Computed values

When CrNbSi4 (C2/m, #12) is calculated with r2SCAN, the resistivity times mean free path along worst axis is 30.2 ×10⁻¹⁶ Ω m².
When Zr3Ti3GaBi2 (P-62m) (+1.6% biaxial strain in the (0001) plane) is calculated with vdW-DF3-opt2, the calculated band gap is 0.00 eV.